DFT results

r2SCAN+U run on F6FeK2Tl (P2_1/c) finished: K 3p PDOS per atom integrated over occupied states = 6.0, K 3p-band center vs. VBM (occupied states) = -11.15 eV, Tl 6s PDOS per atom integrated over occupied states = 1.9, Tl 6s-band center vs. VBM (occupied states) = -2.14 eV, Tl 6p PDOS per atom integrated over occupied states = 0.4, Tl 6p-band center vs. VBM (occupied states) = -3.20 eV
r2SCAN+rVV10 run on Cl4GaIn (Pnma) finished: In 5s PDOS per atom integrated over occupied states = 2.0, In 5s-band center vs. VBM (occupied states) = -1.54 eV, In 5p PDOS per atom integrated over occupied states = 0.6, Ga 4s PDOS per atom integrated over occupied states = 0.8, Ga 4s-band center vs. VBM (occupied states) = -8.61 eV, Ga 4p PDOS per atom integrated over occupied states = 1.5
r2SCAN meta-GGA run on CaLaPdGe2 (C2/m) finished: La 5d PDOS per atom integrated over occupied states = 2.1, La 5d-band center vs. EF (occupied states) = -2.25 eV, La 4f PDOS per atom integrated over occupied states = 0.2, La 4f-band center vs. EF (occupied states) = -1.63 eV, Pd 4d PDOS per atom integrated over occupied states = 9.3, Pd 4d-band center vs. EF (occupied states) = -3.17 eV
r2SCAN meta-GGA run on CRuSnY2 (P4/mmm) finished: Y 4d PDOS per atom integrated over occupied states = 2.0, Y 4d-band center vs. EF (occupied states) = -2.92 eV, Ru 4d PDOS per atom integrated over occupied states = 7.1, Ru 4d-band center vs. EF (occupied states) = -2.54 eV, Sn 5s PDOS per atom integrated over occupied states = 1.4, Sn 5s-band center vs. EF (occupied states) = -7.96 eV
r2SCAN+rVV10 run on C12H17Cl3N2Pd (P-1) finished: C 2p PDOS per atom integrated over occupied states = 2.9, C 2p-band center vs. VBM (occupied states) = -4.98 eV, Cl 3p PDOS per atom integrated over occupied states = 5.4, Cl 3p-band center vs. VBM (occupied states) = -1.91 eV
r2SCAN+rVV10 run on C24H35I2NO5 (P1) finished: N 2p PDOS per atom integrated over occupied states = 2.9, N 2p-band center vs. VBM (occupied states) = -7.12 eV, I 5p PDOS per atom integrated over occupied states = 5.3, I 5p-band center vs. VBM (occupied states) = -0.62 eV
r2SCAN+rVV10 run on NiMn2Te6 (P-31m) finished: Te 5p PDOS per atom integrated over occupied states = 4.3, Te 5p-band center vs. EF (occupied states) = -3.14 eV
r2SCAN meta-GGA run on CaHfZr2N4 (Imma) finished: Hf 5d PDOS per atom integrated over occupied states = 2.3, Hf 5d-band center vs. EF (occupied states) = -4.38 eV, Zr 4d PDOS per atom integrated over occupied states = 2.3, Zr 4d-band center vs. EF (occupied states) = -4.25 eV, N 2p PDOS per atom integrated over occupied states = 4.3, N 2p-band center vs. EF (occupied states) = -4.63 eV
r2SCAN+rVV10 run on Ba3NI3 (C2/m) finished: Ba 5p PDOS per atom integrated over occupied states = 6.0, Ba 5p-band center vs. VBM (occupied states) = -12.62 eV, N 2p PDOS per atom integrated over occupied states = 4.7, N 2p-band center vs. VBM (occupied states) = -0.24 eV, I 5p PDOS per atom integrated over occupied states = 5.7, I 5p-band center vs. VBM (occupied states) = -3.02 eV
r2SCAN meta-GGA run on Ag2BaGeS4 (I-42m) finished: Ge 4p PDOS per atom integrated over occupied states = 2.2, S 3p PDOS per atom integrated over occupied states = 4.9, S 3p-band center vs. VBM (occupied states) = -3.41 eV
r2SCAN meta-GGA run on Ag5CuSe4 (Immm) finished: Ag 4d PDOS per atom integrated over occupied states = 9.8, Ag 4d-band center vs. EF (occupied states) = -4.08 eV, Cu 3d PDOS per atom integrated over occupied states = 9.7, Cu 3d-band center vs. EF (occupied states) = -2.32 eV, Se 4p PDOS per atom integrated over occupied states = 4.8, Se 4p-band center vs. EF (occupied states) = -3.21 eV
r2SCAN+U run on Br2Cl4Tl2U (C2/m) finished: Tl 6s PDOS per atom integrated over occupied states = 2.0, Tl 6s-band center vs. VBM (occupied states) = -3.85 eV, Tl 6p PDOS per atom integrated over occupied states = 0.6, U 6d PDOS per atom integrated over occupied states = 2.2, U 5f PDOS per atom integrated over occupied states = 2.8, U 5f-band center vs. VBM (occupied states) = -0.79 eV
r2SCAN meta-GGA run on CeMgNi4 (F-43m) finished: Ce 5d PDOS per atom integrated over occupied states = 3.3, Ce 5d-band center vs. EF (occupied states) = -2.89 eV, Ce 4f PDOS per atom integrated over occupied states = 1.1, Ce 4f-band center vs. EF (occupied states) = -1.22 eV, Ni 3d PDOS per atom integrated over occupied states = 8.9, Ni 3d-band center vs. EF (occupied states) = -1.97 eV
r2SCAN meta-GGA run on Cu2MnZn8 (P-1) finished: Mn 3d PDOS per atom integrated over occupied states = 5.9, Mn 3d-band center vs. EF (occupied states) = -2.97 eV, Cu 3d PDOS per atom integrated over occupied states = 9.8, Cu 3d-band center vs. EF (occupied states) = -3.53 eV, Zn 3d PDOS per atom integrated over occupied states = 10, Zn 3d-band center vs. EF (occupied states) = -7.94 eV
r2SCAN meta-GGA run on Ge2Hf2Sc (P4/mbm) finished: Sc 3d PDOS per atom integrated over occupied states = 1.8, Sc 3d-band center vs. EF (occupied states) = -1.50 eV, Hf 5d PDOS per atom integrated over occupied states = 3.2, Hf 5d-band center vs. EF (occupied states) = -2.11 eV, Ge 4s PDOS per atom integrated over occupied states = 1.3, Ge 4s-band center vs. EF (occupied states) = -9.19 eV
r2SCAN meta-GGA run on VGaAl (Cmmm) finished: V 3d PDOS per atom integrated over occupied states = 4.0, V 3d-band center vs. EF (occupied states) = -1.59 eV, Ga 4s PDOS per atom integrated over occupied states = 1.1, Ga 4s-band center vs. EF (occupied states) = -6.72 eV, Ga 4p PDOS per atom integrated over occupied states = 2.3, Ga 4p-band center vs. EF (occupied states) = -3.38 eV
r2SCAN meta-GGA run on DyTl (Pm-3m) finished: Dy 5d PDOS per atom integrated over occupied states = 2.1, Dy 5d-band center vs. EF (occupied states) = -2.15 eV, Tl 6s PDOS per atom integrated over occupied states = 1.3, Tl 6s-band center vs. EF (occupied states) = -7.09 eV, Tl 6p PDOS per atom integrated over occupied states = 2.1, Tl 6p-band center vs. EF (occupied states) = -2.14 eV
r2SCAN meta-GGA run on Au3Ba2Ge4Mg (P-4m2) finished: Ge 4p PDOS per atom integrated over occupied states = 3.4, Ge 4p-band center vs. EF (occupied states) = -2.59 eV
r2SCAN meta-GGA run on Hf5IrRu4 (P4/mmm) finished: Hf 5d PDOS per atom integrated over occupied states = 2.9, Hf 5d-band center vs. EF (occupied states) = -3.43 eV, Ru 4d PDOS per atom integrated over occupied states = 7.4, Ru 4d-band center vs. EF (occupied states) = -3.14 eV, Ir 5d PDOS per atom integrated over occupied states = 7.9, Ir 5d-band center vs. EF (occupied states) = -3.85 eV
r2SCAN+rVV10 run on NdPrS4Tl2 (P2/m) finished: Tl 6s PDOS per atom integrated over occupied states = 1.9, Tl 6s-band center vs. VBM (occupied states) = -4.45 eV, Tl 6p PDOS per atom integrated over occupied states = 0.9, Pr 5d PDOS per atom integrated over occupied states = 1.8, Nd 5d PDOS per atom integrated over occupied states = 1.8, S 3p PDOS per atom integrated over occupied states = 4.7
r2SCAN meta-GGA run on YPd4Sn (C2/m) finished: Y 4d PDOS per atom integrated over occupied states = 1.9, Y 4d-band center vs. EF (occupied states) = -2.83 eV, Pd 4d PDOS per atom integrated over occupied states = 9.4, Pd 4d-band center vs. EF (occupied states) = -2.88 eV, Sn 5s PDOS per atom integrated over occupied states = 1.3, Sn 5s-band center vs. EF (occupied states) = -8.10 eV
r2SCAN+U run on low-temperature libethenite (Cu2HO5P) finished: O 2p PDOS per atom integrated over occupied states = 5.1, O 2p-band center vs. VBM (occupied states) = -3.48 eV
r2SCAN meta-GGA run on YPd4CuAl2 (R-3m) finished: Y 4d PDOS per atom integrated over occupied states = 1.8, Y 4d-band center vs. EF (occupied states) = -2.52 eV, Pd 4d PDOS per atom integrated over occupied states = 9.4, Pd 4d-band center vs. EF (occupied states) = -3.58 eV, Cu 3d PDOS per atom integrated over occupied states = 9.7, Cu 3d-band center vs. EF (occupied states) = -2.69 eV
r2SCAN+rVV10 run on C9H20Cl2O4Ti (P-1) finished: Ti 3d PDOS per atom integrated over occupied states = 2.1, Ti 3d-band center vs. VBM (occupied states) = -2.83 eV, H 1s PDOS per atom integrated over occupied states = 0.7, H 1s-band center vs. VBM (occupied states) = -4.62 eV, C 2p PDOS per atom integrated over occupied states = 3.0, C 2p-band center vs. VBM (occupied states) = -4.23 eV